Computed values

compound	space group	case	functional	remark	result	experiment
KCuMnCl6	C2	-	r2SCAN+U+rVV10	-	volume 25.8 A^3/atom	-
K2ZrSi3O9	P63/m	negative charge carriers (e⁻)	r2SCAN + spin-orbit coupling	-	thermoelectric power (TEP) at 600 K with doping of 1e+18 per cubic centimetre -612 μV/K; thermoelectric power (TEP) at 600 K with doping of 1e+19 per cubic centimetre -418 μV/K; thermoelectric power (TEP) at 600 K with doping of 1e+20 per cubic centimetre -250 μV/K; thermoelectric power (TEP) at 600 K with doping of 1e+21 per cubic centimetre -152 μV/K	-
W(110) bonded to VC(110) (rock salt type)	-	-	r2SCAN+rVV10	-	interlayer distance at the interface 1.52 Å	-
Fe2AlGe	Fm-3m	-	DFT-r2SCAN	-	L* value 76; a* value -1; b* 5; C* 5	-
RbHgGeSe3	C2/m	-	r2SCAN+rVV10	-	E above hull 42 meV/atom; cohesive energy 2.90 eV per atom; ρ_calc 5.50 g/cm3; formation enthalpy with spin-orbit coupling -0.618 eV per atom	-
beta-sodium gallate	-	-	DFT-HSE06	-	calculated minimum vertical gap between the valence and conduction bands 4.66 eV	-
GdScH2Cl4	P-6m2	-	r2SCAN+rVV10	-	electric field gradient Vzz at Gd 11.5 ×10²¹ V/m²; η of the EFG at Gd 0.01; abs(CQ) for Gd 352 MHz; highest pure quadrupole resonance frequency of gadolinium 176 MHz; electric field gradient Vzz at Sc 2.36 ×10²¹ V/m²; η of the EFG at Sc 0.00	-
Mn3FeGe3	Cm	-	DFT-r2SCAN	-	ρ_calc 6.77 g/cm3; energy relative to competing phases 82 meV/atom; cohesive energy 3.79 eV per atom; DOS at the Fermi level 0.50 per eV per atom	-
BaRhIrO6	P312	(10-10) face, terminated by half a plane of BaO2 over Rh and, on the other side, terminated by half a plane of BaO2 over Ir	DFT-r2SCAN	-	average surface energy 1.11 J/m2; average tensile surface stress (τ11 + τ22)/2 0.0 N/m	-
Lu6Ga2N	Fm-3m	-	DFT-PBEsol	-	Poisson's ratio from the Hill-averaged bulk and shear moduli 0.232; isotropic aggregate VP 3.644 km s⁻¹; shear sound speed (polycrystalline) 2.152 km s⁻¹; Debye temperature derived from elastic moduli 257.4 K	-
Zr2CoIr3In2	C222	+3% biaxial strain in the (010) plane	DFT-r2SCAN	-	frequency of the lowest Γ-point optical mode (negative values denote imaginary frequencies) 55.51 cm⁻¹	-
NaSrHgBi	F-43m	-4.5% biaxial strain in the (001) plane	DFT-r2SCAN	-	electron band mass 0.27 mₑ	-
a-La0.6Si0.4O1.24N0.31/4H-SiC heterojunction	-	-	dielectric-dependent PBE0	a learned potential made the glass	calculated insulator bandgap Eg 5.05 eV	-
Pd2Si(0001) (P-62m) on a WS2(0001) (P63/mmc) substrate	-	-	r2SCAN+rVV10	-	minimum interfacial distance 2.42 Å; dipole potential step across the interface 0.18 eV	-
La4RuCu3	P4/mmm	-	DFT-r2SCAN	-	mean net atomic charge of La from Bader analysis 1.21 e; mean net atomic charge of Ru from Bader analysis -1.46 e; mean net atomic charge of Cu from Bader analysis -1.12 e	-
strontium germanate	P-1	-	DFT-r2SCAN	-	ρ_calc 4.56 g/cm3; energy relative to competing phases -33 meV/atom; cohesive energy 5.32 eV per atom	SrGeO3 (triclinic, P-1): density = 4.47 g/cm³ (direct density measurement)